Calculations on Hf₈CoAu₂ (space group C2/m, monoclinic) with DFT-r2SCAN yield a volume of the unit cell (22 atoms) of 443.7 Å³ and a volume per atom of 20.17 Å³. Calculations on Ru₅Pt₃ (space group P-6m2, hexagonal) with DFT-PBEsol yield a volume of the unit cell of 112.0 Å³ and a number of atoms in the cell of 8. Calculations on Nb₂Co₈NiAl (space group P3m1, trigonal) with DFT-PBEsol yield a volume of the unit cell (12 atoms) of 139.2 Å³ and a volume per atom of 11.60 Å³. Calculations on TiO₂(B) with PET-OMat-S (machine-learned potential) yield a volume of the unit cell of 293.5 Å³ and a number of atoms in the cell of 24. With r2SCAN+rVV10, we obtain for Li5CuAs2 (space group P-6m2) a volume of the unit cell (8 atoms) of 120.5 Å³ and a volume per atom of 15.06 Å³. With PET-OMat-S (machine-learned potential), we obtain for In4Al2As3Sb3 (space group Cm) a volume of the unit cell (24 atoms) of 736.5 Å³ and a volume per atom of 30.69 Å³. Calculations on Ag4Pt5 (space group I4/mmm) with DFT-PBEsol yield a volume of the unit cell (Z = 2) of 281.4 Å³. Calculations on Bi₃O₂SCl₃ (space group P4mm, tetragonal) with r2SCAN+rVV10 yield a volume of the unit cell (Z = 1) of 198.0 Å³. With DFT-r2SCAN, we obtain for RbMgAlF6 (space group Imma) a volume of the unit cell (36 atoms) of 494.6 Å³ and a volume per atom of 13.74 Å³. Calculations on α-ZrSi (space group Pnma) with DFT-PBEsol yield a volume of the unit cell (8 atoms) of 138.5 Å³ and a volume per atom of 17.31 Å³. With DFT-HSE06, we obtain for SrAg2GaSn (space group I4mm) a volume of the unit cell (Z = 2) of 240.4 Å³. Calculations on NaMgGa(SO₄)₃ (space group R3c, rhombohedral) with DFT-r2SCAN yield a volume of the unit cell (hexagonal axes, 108 atoms) of 1349 Å³. Calculations on Mo2WPt12 (space group I4/m) with DFT-PBEsol yield a volume of the unit cell (Z = 2) of 448.7 Å³. With DFT-PBEsol, we obtain for CaIn₂Si₂ (space group P4mm, tetragonal) a volume of the unit cell of 135.3 Å³ and a number of atoms in the cell of 5. Calculations on CaInSb (space group Cmcm) with r2SCAN+rVV10 yield a volume of the unit cell (12 atoms) of 368.3 Å³. With PBE+D3, we obtain for CdSe (space group Fm-3m, cubic) a volume of the unit cell (8 atoms) of 182.7 Å³.